Simulation summary

When WZ InAs is calculated with r²SCAN+rVV10, the volume of the unit cell (4 atoms) is 112.5 Å³ and the volume per atom is 28.12 Å³.
We ran r²SCAN+rVV10 on Bi2I5Cl (Cm, #8) and found that its volume of the unit cell is 669.6 Å³ and its number of formula units Z is 2.